Within r2SCAN+SOC, Ag₂HgSnS₃Se (space group Cm) is found to have a calculated Eg^dir of 0.195 eV.

Within HSE06, GeSi₇ (space group P4̄m2) (+3% biaxial strain in the (001) plane) is found to have a calculated Eg^dir of 0.815 eV.

tetragonal scheelite bismuth vanadium tetraoxide (space group I4₁/a) (+2% uniaxial strain along [001]) was studied in PBEsol, where its calculated Eg^dir equals 2.199 eV.

BeBr2 (space group Ibam) was studied in HSE06+D3(BJ), where its calculated Eg^dir equals 6.721 eV.

Within HSE06, K₂AuCuSe₂ (space group C2/m) (on the lattice of Rb2AuCuSe2) is found to have a calculated Eg^dir of 2.387 eV.

Within HISS, Ag2HgSnTeSe3 (space group Cm) is found to have a calculated Eg^dir of 0.576 eV.

Cu₂CdGeS₂Se₂ (space group Fmm2) (-3.6% biaxial strain in the (001) plane, other dimensions held) was studied in PBEsol, where its calculated Eg^dir equals 0.338 eV.

RbBe₂F₅ (space group C2) (+4.5% shear strain between [010] and [100]) was studied in r²SCAN, where its calculated Eg^dir equals 8.227 eV.